Simulation summary

DFT-r2SCAN predicts that A15 Nb3Ge [Pm-3n] has a net magnetic moment μ of 0.13 μB per atom. DFT-r2SCAN predicts that KSmP2S6 [P21] (at 300 K) has a median group velocity of heat-carrying phonons along the direction of highest thermal conductivity of 1.9 km/s and a median τph (heat carriers, highest-κ direction) of 12 ps.